Calculated properties

rhombohedral Cd2InBiO6 [R3] by HSE => unit cell volume (hexagonal axes) 398.5 Å³, number of formula units Z 3
monoclinic Nd2Cu9Mn3P7 [Pm] by GGA-PBE => unit cell volume (Z = 1) 304.9 Å³
HfZnGa [C2/m] by r²SCAN => conventional cell volume 199.0 Å³, number of atoms in the cell 12
rhombohedral Hg2CrAl3O8 [R-3m] by r²SCAN => unit cell volume (hexagonal axes) 463.1 Å³, number of atoms in the cell 42, volume per atom 11.03 Å³
Na6LiAgS4 [C2/m] by PET-OMat-S (machine-learned potential) => unit-cell volume 565.2 Å³, number of formula units Z 2
PdNiGeSi [Pmc21] by GGA-PBEsol => cell volume V 110.5 Å³, number of formula units Z 2, volume per atom 13.81 Å³
hexagonal Mg6Se2STe3 [P-62m] by PET-OMAD-S (machine-learned potential) => unit cell volume (12 atoms) 270.4 Å³, volume per atom 22.53 Å³
trigonal MgPb7SSe7 [P3m1] by GGA-PBEsol => conventional cell volume (Z = 1) 534.1 Å³
monoclinic ordered Mg0.5Zn0.5SiO3 [C2/c] by r²SCAN => unit-cell volume 434.8 Å³, number of atoms in the cell 40, volume per atom 10.87 Å³
tetragonal Lu2Pd2Cd [P4/mbm] by PET-OMat-S (machine-learned potential) => unit cell volume 212.0 Å³, number of formula units Z 2, volume per atom 21.20 Å³
K4TeSe [P4/mmm] by r2SCAN+rVV10 => cell volume 244.8 Å³, number of formula units Z 1, volume per atom 40.80 Å³
Ag5In [P4/mmm] by HSE => unit cell volume 111.4 Å³, number of atoms in the cell 6, volume per atom 18.56 Å³
Mg2SeTe [I-42d] by GGA-PBEsol => volume of the conventional unit cell 472.6 Å³, number of formula units Z 4, volume per atom 29.54 Å³
monoclinic Au4SnSiS6 [Cm] by TM (remark: doubtful: it relaxed to a cell whose proportions differ from the given one's by over 8%) => unit cell volume 548.8 Å³, number of formula units Z 2
monoclinic In2Al2N3Sb [Pm] by HSE => volume of the unit cell (Z = 1) 132.1 Å³
hexagonal Hf2PbC [P6_3/mmc] by r²SCAN => conventional cell volume 143.0 Å³, number of formula units Z 2
tetragonal ordered La2Ni3AuSi0.5Ge3.5 [I-42m] by PET-OMAD-S (machine-learned potential) => unit cell volume (40 atoms) 692.8 Å³
β-SnB4O7 by r²SCAN => unit cell volume 205.0 Å³, number of atoms in the cell 24
tetragonal BaRu2Sb2 [I4/mmm] by r2SCAN+rVV10 => volume of the unit cell (10 atoms) 240.7 Å³
rhombohedral SbInS3 [R3c] by LDA => conventional cell volume (hexagonal axes, Z = 6) 704.2 Å³
wolframite-type InTaO4 by r2SCAN+rVV10 => conventional cell volume (12 atoms) 143.9 Å³
CaLi [Pm-3m] by PET-OMAD-S (machine-learned potential) => unit cell volume 61.00 Å³, number of formula units Z 1
Pr3CdC [Pm-3m] by r²SCAN => unit cell volume (5 atoms) 134.9 Å³, volume per atom 26.98 Å³
monoclinic LiB3O5 [P2_1] by GGA-PBE => unit cell volume (Z = 2) 134.3 Å³